DFT results

Formula & Space group & System & Functional & Remark & Result \\
\hline
TaVGe$_{4}$ & C2/m & - & DFT-r2SCAN & - & resistivity–mean free path product along the worst axis 19.4 ×10⁻¹⁶ Ω m² \\
Cr$_{4}$Al$_{11}$ & P$\bar{1}$ & +1.2% [100] uniaxial strain & DFT-r2SCAN & - & mean density of states in a window of roughly ±0.4 eV centred on E$_{F}$ 0.370 states/eV per atom; spin polarisation of the electronic states near the Fermi level -48.27 %; maximum spin magnetic moment on a single atom 2.122 μ_B \\
zircon-type hafnium silicate & - & lanthanum–fluorine defect pair (LaHf–FO) & DFT-r2SCAN & - & metastable (0/-) CTL above the VBM 5.59 eV \\
NaCuSe & P$\bar{6}$m2 & - & SevenNet-l3i5 (machine-learned potential) & - & formation energy from the elements -0.60 eV atom⁻¹ \\
Pd$_{6}$AgAu & P4/mmm & - & DFT-r2SCAN & - & volume per atom 15.5 A^3/atom \\
LaKF4 & P4/mmm & - & PBEsol+U+D3(BJ) & - & bulk elastic modulus 64 GPa \\
Pnma YAlO3(001) on Fm-3m Ir(110) & - & - & r²SCAN+rVV10 & an idealized interface; this method failed its lab check & inverse interfacial capacitance density at fixed ionic positions -0.5 m²/F; EOT increase with ions held fixed -0.2 Å \\
Y$_{2}$Pt$_{5}$Au & Pbam & - & DFT-r2SCAN & - & Y–Pt nearest-neighbor distance 2.88 Å; Pt–Au nearest-neighbor distance 2.90 Å; shortest Pt–Pt bond length 2.90 Å \\